Computed values

* La2MnCuAs2O2 (P-4m2, No. 115), at T = 300 K: r2SCAN (remark: metallic, and in good metals electrons carry most of the heat; the lattice part leaves out scattering by electrons, so may be too high) single-grain lattice thermal conductivity κ_l (a axis, 100 nm grain) 5.6 W/(m K), κ_L ∥ b (within one 100 nm grain) 5.6 W/(m K), grain-interior phonon thermal conductivity parallel to c at 100 nm grain size 1.3 W/(m K)